compound, symmetry, case, functional, remark, result
zinc thiogallate, P4̄2m, nitrogen substitutional on sulfur, r2SCAN with HSE06 band edges, -, emission width at 300 K (electron capture at charge 0) 0.44 eV
BaSr₂Mg₃, P4/mmm, -, r²SCAN, -, interband ε2 (3 eV) 5.2; interband ε2 (5 eV) 1.7
silver indium telluride, R3m, -, GGA-PBEsol, -, lowest optical phonon at the zone centre (negative if imaginary) 25.44 cm⁻¹
CoSbS₃, Pnma, "vacancy on the sulfur sublattice, 4c position, (x, y, z) = (0.28, 0.25, 0.21)", HSE, further charges may be stable, transition level above valence band (0/-1) 0.56 eV; transition level below conduction band (0/-1) 0.49 eV
Na₃AsSO₃·7H₂O, P2₁, -, r²SCAN, -, field gradient Vzz (As) 1.92 ×10²¹ V/m²; field gradient's asymmetry (As) 0.19; quadrupole coupling size (As) 14.4 MHz; highest NQR line (As) 7.25 MHz; field gradient Vzz (S) 20.9 ×10²¹ V/m²; field gradient's asymmetry (S) 0.02
SrCaCe₂As₄, P2/m, -, r2SCAN+rVV10, -, mean Bader basin volume (Sr) 19.2 Å³; mean Bader basin volume (Ca) 14.9 Å³; mean Bader basin volume (Ce) 20.6 Å³; mean Bader basin volume (As) 35.9 Å³
AlGeTe₃, R3̄, -, r²SCAN, -, bulk modulus 21 GPa
La₂Pt₄GaAs₃, P4̄m2, -, r²SCAN, -, volume 19.6 Å³ per atom
Pm-3m PrCd(110) on Fm-3m NaF(100), -, -, r2SCAN+rVV10, this method failed a lab check: work of separation, work of separation 0.485 J/m²
Tl2BaO2, R-3m, -, r2SCAN+rVV10, -, energy above hull 28 meV/atom; cohesive energy 4.08 eV/atom; density 8.63 g/cm³; formation energy with spin-orbit coupling -1.502 eV/atom
MgMnV₂O₆, Cm, -, r2SCAN+U, -, Neel temperature 59 K; mean field temperature 198 K; Curie Weiss temperature -22 K
Ca₂Sc₄Bi₃O₂, I4/mmm, -, r²SCAN, -, "sizes of spin moments (with spin-orbit coupling, Sc) 0.21 μB"
ScIr6Al5, Immm, -, r²SCAN, -, mean Bader basin volume (Sc) 8.5 Å³; mean Bader basin volume (Ir) 22.7 Å³; mean Bader basin volume (Al) 4.4 Å³
Ca₄Zr₃O₁₀, I4/mmm, -, MACE-MPA-0 (machine-learned potential), without LO-TO splitting, highest zone-center phonon 793 cm⁻¹
η-Ti3N2, R-3m, -, r²SCAN, -, lattice constant a 2.997 Å; lattice constant c 21.50 Å; density 5.113 g/cm³; mean distance to the nearest neighbour 2.089 Å; shortest distance from N to its first shell of neighbours 2.079 Å; longest distance from N to its first shell of neighbours 2.128 Å
Sr₂WMoO₈, I4̄, -, vdW-DF-cx+U, -, hole mass (harmonic mean over directions) 2.495 m_e
RbCuO₂, Cmcm, -, r²SCAN, -, electron mass (along c) 0.69 m_e; electron mass (along a) 7.8 m_e; electron mass (along b) 8.2 m_e
Ge₃AsP₂, C2/m, -, rVV10, -, bulk modulus 36 GPa
Tl₂ZrBr₄Cl₂, C2/m, -, r2SCAN+rVV10, -, electron effective mass 1.60 electron masses
carbon, Fd3̄m, substitutional magnesium dopant paired with a hydrogen interstitial, HSE, -, net spin moment (charge +1) 2 μB; net spin moment (charge 0) 1 μB; net spin moment (charge -1) 0 μB
CoFeS₄, P2₁/c, -, r²SCAN, -, bulk modulus 130 GPa
Na₃Sn₂ClF₆, R3̄c, "terbium substitutional on sodium, 12c position, (x, y, z) = (0, 0, 0.18)", r2SCAN with HSE06 band edges, further charges may be stable; 4f levels left out, transition level above valence band (+2/+1) 2.61 eV; transition level below conduction band (+2/+1) 1.62 eV
Bi₂TeSe₅, P3̄m1, -, r2SCAN+rVV10, -, calculated band gap 0.00 eV
ScZrP2, Imma, -, MACE-MPA-0 (machine-learned potential), -, bulk modulus 111 GPa